Simulation summary

[r2SCAN+rVV10] 1L-WSi2N4/Cd(10-10): change of vacuum level on adding the sheet = -0.367 eV
[r2SCAN+rVV10] 1L-MoSSe (Se side down)/Cd(10-10): change of vacuum level on adding the sheet = 0.857 eV